moly disilicide [No. 225] by revPBE -> volume of the conventional unit cell 203.7 Å³, number of formula units Z 4, volume per atom 16.97 Å³
SrPd7Sb2P2 [No. 12] by r²SCAN -> unit cell volume 453.8 Å³, number of formula units Z 2, volume per atom 18.91 Å³
YThTaO6 [No. 1] by HSE06 -> unit cell volume 112.9 Å³, number of atoms in the cell 9
TiGeO4 [Cmmm] by SevenNet-0 (machine-learned potential) -> unit-cell volume (12 atoms) 123.0 Å³, volume per atom 10.25 Å³